First-principles data

## ZnRh3Te6 (P-31m), (0001) surface
RPBE results
adsorption energy of CH3 by RPBE: 0.57 eV